Compound  Space group  Theory  Bulk modulus [GPa]
Na3Ir3SeS5  Cm  PET-OMAD-S (machine-learned potential)  68
InBiCa2O6  R3  DFT (r2SCAN)  131